Compound, Space group, Method, Result
Rh3CoGa2, P-3m1, GGA-PBEsol, unit cell volume 78.30 Å³; number of atoms in the cell 6
AlAsSiSe, P3m1, rev-vdW-DF2, volume of the unit cell (Z = 1) 97.08 Å³; volume per atom 24.27 Å³
CsGeBr3, P4/mmm, r2SCAN meta-GGA, conventional cell volume (Z = 1) 170.7 Å³
Ni2GaSbO6, R3, r²SCAN+U, "conventional cell volume (hexagonal axes, Z = 3) 309.0 Å³; volume per atom 10.30 Å³"
CsMgBr3, P63/mmc, GGA-PBEsol, volume of the conventional unit cell (Z = 2) 319.6 Å³; volume per atom 31.96 Å³
Nb2RuZn, P4/mmm, r2SCAN meta-GGA, volume of the unit cell 63.82 Å³; number of formula units Z 1
ZrTi2Pd5, Imm2, PET-OMAD-S (machine-learned potential), conventional cell volume 504.3 Å³; number of formula units Z 4
Hg6SSe5, Cm, optB88-vdW, cell volume V 732.2 Å³; number of atoms in the cell 24